SbBr3 (P63)
functional: AM05
conventional cell volume: 338.1 Å³
number of atoms in the cell: 8

Ni₂Au₂In₅Bi (P3m1, no. 156)
functional: SevenNet-l3i5 (machine-learned potential)
remark: doubtful: it relaxed to a cell whose proportions differ from the given one's by over 8%
unit cell volume (10 atoms): 218.7 Å³

hexagonal lithium peroxide
functional: MS1
cell volume V: 63.50 Å³
number of atoms in the cell: 8

A15 Nb₃Pb
functional: optB86b-vdW
unit cell volume (8 atoms): 151.8 Å³

Ca₃Au₂ (P-3m1, no. 164)
functional: optPBE-vdW
cell volume V: 142.9 Å³
number of atoms in the cell: 5

Ni₅GaP (P4/mmm, no. 123)
functional: r2SCAN+rVV10
unit cell volume (Z = 1): 78.05 Å³
volume per atom: 11.15 Å³

Ac₄IrBr₅ (Immm, no. 71)
functional: r2SCAN+rVV10
unit cell volume (Z = 2): 693.8 Å³
volume per atom: 34.69 Å³

Ti₂Ta₂C₃ (C2/m, no. 12)
functional: PBEsol
unit cell volume: 165.5 Å³
number of atoms in the cell: 14

MgRuIn (Pmmm, no. 47)
functional: PBEsol
unit-cell volume (3 atoms): 60.43 Å³

V₃Ni₁₂Al (P-6m2, no. 187)
functional: r²SCAN
cell volume (16 atoms): 174.1 Å³
volume per atom: 10.88 Å³

YSc3Al2N6 (Pmm2)
functional: PET-OMat-S (machine-learned potential)
conventional cell volume: 134.1 Å³
number of atoms in the cell: 12
volume per atom: 11.18 Å³

WZ indium(III) phosphide
functional: PET-OMat-S (machine-learned potential)
unit cell volume: 105.8 Å³
number of atoms in the cell: 4
volume per atom: 26.45 Å³